HSE predicts that Cd2ZnS3 in P63mc has a volume of the unit cell (12 atoms) of 282.7 Å³.
r²SCAN predicts that trigonal CdAgNaS2 in P3m1, trigonal has a volume of the unit cell of 108.9 Å³ and a number of formula units Z of 1.
MACE-MPA-0 (machine-learned potential) predicts that trigonal ZnHg2CdS4 in P3m1, trigonal has a volume of the unit cell of 201.0 Å³ and a number of formula units Z of 1.
GGA-PBEsol gives hexagonal NbNaTe2 in P6_3/mmc, hexagonal a volume of the unit cell (Z = 2) of 197.4 Å³.
GGA-PBEsol predicts that triclinic AlGaMgSeS2Te in P1, triclinic has a volume of the unit cell of 174.3 Å³ and a number of atoms in the cell of 7.
Stillinger-Weber (force field) gives trigonal HgCdSe2 in P3m1, trigonal a volume of the unit cell (4 atoms) of 111.7 Å³ and a volume per atom of 27.91 Å³.
OFR2 gives ScTi5 in P-62m a volume of the unit cell (6 atoms) of 107.7 Å³.
r²SCAN predicts that La2(CN2)3 in C2/m has a volume of the unit cell of 330.2 Å³ and a number of atoms in the cell of 22.
HSE gives rhombohedral SnSi3 in R3m, rhombohedral a volume of the unit cell (hexagonal axes) of 563.0 Å³ and a number of formula units Z of 6.
GGA-PBEsol gives monoclinic HfSc3LuN4 in Cm, monoclinic a volume of the unit cell of 233.6 Å³ and a number of atoms in the cell of 18.
GGA-PBE predicts that orthorhombic MgHfB4 in Immm, orthorhombic has a volume of the unit cell of 118.2 Å³, a number of formula units Z of 2 and a volume per atom of 9.849 Å³.
GGA-PBEsol gives tetragonal Co3Lu2Si5 in P4/mnc, tetragonal a volume of the unit cell (Z = 4) of 546.8 Å³.
HSE predicts that half-Heusler PtTiGe in F-43m, cubic has a volume of the unit cell (12 atoms) of 208.4 Å³.
r²SCAN+rVV10 predicts that cubic SnH6S2Cl6 in P2_13, cubic has a volume of the unit cell of 1068 Å³ and a number of formula units Z of 4.
r²SCAN+D4 predicts that B2 zirconium cobalt in Pm-3m, cubic has a volume of the unit cell (Z = 1) of 32.86 Å³.
rev-vdW-DF2 predicts that orthorhombic GaAlAsBi in Pmn2_1, orthorhombic has a volume of the unit cell of 221.7 Å³ and a number of formula units Z of 2.